crystal  symmetry  case  functional  remark  result
cubic Sr₂CaMoO₆  Fm-3m  electrons  r2SCAN + SOC  -  Seebeck coefficient at 600 K (doping 1e+18 per cm³) -720 μV/K; Seebeck coefficient at 600 K (doping 1e+19 per cm³) -522 μV/K; Seebeck coefficient at 600 K (doping 1e+20 per cm³) -326 μV/K; Seebeck coefficient at 600 K (doping 1e+21 per cm³) -146 μV/K
rhombohedral Nb₃Co₅Sb₄  R3m  -  a learned potential, on a structure that the potential relaxed and DFT didn't  -  volume by a learned potential, on a structure that it relaxed and DFT didn't 17.38 Å³ per atom; formation energy by a learned potential, on a structure that it relaxed and DFT didn't -0.220 eV per atom; energy above rivals by a learned potential, on a structure that it relaxed and DFT didn't 130 meV per atom
triclinic AsTeS₂  P1  -  DFT-r2SCAN  -  powder d 37.7 pm/V; largest d with pump and harmonic polarised alike 75.9 pm/V; Miller ratio 0.119 pm/V
RuAsTe  P21/c  (001) surface, 11.7 Å film  DFT-r2SCAN  doubtful  work function 4.68 eV
rhombohedral PaOCl  R-3m  -  DFT-HSE06  -  sizes of the largest moments within atomic spheres (Pa) 0.79 μB
orthorhombic YAlO₃  Pnma  at 9 GPa  r2SCAN+rVV10  -  theoretical smallest direct gap 6.286 eV
CsRbLi2Te2  P4mm  -  AM05  -  static dielectric constant 9.1
cubic V₆PtSb  Pm-3  -  DFT-r2SCAN  -  net magnetic moment 0.00 μB/atom
orthorhombic BaCaGa₄O₈  Imm2  at 600 K  DFT-r2SCAN  -  cubic forces at classical thermal displacements percent of harmonic 25; four phonon percent of heat carrying phonons scattering 19; tunnelling percent of conductivity 34
monoclinic Sr₂ZrNbO₆  Pm  on the lattice of Sr2ZrTiO6  DFT-r2SCAN  -  lowest optical phonon at the zone centre (negative if imaginary) 65.38 cm⁻¹
film of CoGa₃(001) [P4₂/mnm] on NbPd₃(001) [I4/mmm]  -  -  r2SCAN+rVV10  -  work of separation 4.05 J/m²; shortest distance across 2.39 Å; contact potential -0.10 eV
Sr6BiSe4  Cmcm  -  r2SCAN+rVV10  -  net magnetic moment 0.09 μB/atom
tetragonal Y₂Pt₄Ga₃Ge  P-4m2  -  DFT-r2SCAN  -  interband ε2 (3 eV) 9.1; interband ε2 (5 eV) 7.8
trigonal Cs₃Li₂ScBr₈  P-3m1  -  r2SCAN+rVV10  -  energy above hull 75 meV/atom; cohesive energy 3.46 eV/atom; density 3.74 g/cm³
film of MgBr₂(0001) [P-3m1] on NaNO₃(0001) [R-3c]  -  -  r2SCAN+rVV10  -  work of separation 0.124 J/m²; shortest distance across 3.22 Å; interface dipole 0.137 eV
hexagonal SrMg₃Ir₂  P6/mmm  -  DFT-r2SCAN  -  mean Bader basin volume (Sr) 19.5 Å³; mean Bader basin volume (Mg) 7.6 Å³; mean Bader basin volume (Ir) 41.1 Å³
rhombohedral BSe  R-3m  -  optB86b-vdW  -  net magnetic moment 0.00 μB/atom
triclinic RbFeAs₂O₇  P-1  -  r2SCAN+U  -  largest spin moment within a sphere 4.06 μB
La4PdO7  C2/m  -  r2SCAN + SOC  The undoped crystal's own electrons and holes change the coefficient by 10 μV/K or more up to 10¹⁸ per cm³ at 600 K and up to 10²⁰ at 900 K, and the second set's often at heavier doping and lower temperature too. Those values, of which some even have their sign reversed, hang on the gap, and on giving electrons and holes the same relaxation time. r2SCAN usually makes a gap too narrow. HSE06 gives these bands a gap of 2.17 eV  undoped Seebeck coefficient with scattering by density of states (600 K) -612 μV/K; undoped Seebeck coefficient with scattering by density of states (900 K) -446 μV/K
monoclinic Na₃Mg₂P₅O₁₆  P2/c  -  DFT-r2SCAN  -  highest phonon frequency 1316 cm-1; highest longitudinal phonon frequency at gamma 1316 cm-1; mean phonon frequency 492 cm-1; Debye temperature of the mean phonon frequency 944 K; widest phonon gap 123 cm-1; zero point energy 91.5 meV/atom
triclinic C₁₉H₁₈OS  P-1  -  r2SCAN+rVV10  -  energy above hull 150 meV/atom; cohesive energy 5.05 eV/atom; density 1.36 g/cm³
a-HfO₂ covered by IrMo  -  -  r2SCAN with HSE06 band edges  a learned potential made the glass; doubtful  hole barrier 3.64 eV
rhombohedral PbMgF₆  R-3  electrons  r2SCAN + SOC  -  Seebeck coefficient at 300 K (doping 1e+18 per cm³) -471 μV/K; Seebeck coefficient at 300 K (doping 1e+19 per cm³) -276 μV/K; Seebeck coefficient at 300 K (doping 1e+20 per cm³) -109 μV/K; Seebeck coefficient at 300 K (doping 1e+21 per cm³) -27 μV/K
monoclinic La₃CuO₄N  C2/m  -  DFT-r2SCAN  -  formation energy -2.66 eV/atom